DFT results

Compound  Symmetry  Method  G [GPa]  Modulus of elasticity in tension [GPa]  Lateral contraction ratio ν  Crystallographic density Dx [g/cm^3]  Bulk modulus under hydrostatic loading [GPa]  Universal anisotropy
intermetallic HfFe4Cu  F-43m, No. 216  DFT (r2SCAN)  79.6  203  0.28  9.61  153  0.33